Simulation summary

Formula  Space group  Theory  Energy above hull [meV/atom]  Cohesive energy [eV/atom]  Density [g/cm³]  Formation energy with spin-orbit coupling [eV/atom]
CuAuS4  P2/c  r2SCAN  37  3.29  5.65  -0.108